Computed values

compound; symmetry; functional; remark; result
ThSi2-type BaGe₂; -; PET-MAD-S 1.6 (machine-learned potential); -; cell volume (12 atoms) 335.7 Å³
MgZnS₂; R3̄m; r2SCAN+rVV10; -; "cell volume (hexagonal axes) 201.0 Å³; number of formula units Z 3"
NaTl₂TiBr₆; P1̄; r2SCAN+U+rVV10; -; cell volume (Z = 1) 301.4 Å³
Ta₄Zr₂C₃; P31m; r2SCAN+SOC; -; "cell volume 132.8 Å³; number of formula units Z 1; volume per atom 14.75 Å³"
InAu₂Sb; R3̄m; PET-OMat-S (machine-learned potential); doubtful: it relaxed to a cell whose proportions differ from the given one's by over 8%; "cell volume (hexagonal axes) 285.7 Å³; number of formula units Z 3"
La₂YLuO₆; P3m1; MACE-MPA-0+D3(BJ) (machine-learned potential); -; "cell volume 146.3 Å³; number of atoms in the cell 10"
BaThRu₄B₄; F222; r2SCAN; -; "cell volume 613.6 Å³; number of formula units Z 4"
ScUCo3Ge; P63mc; PBEsol; -; "cell volume 165.4 Å³; number of formula units Z 2; volume per atom 13.79 Å³"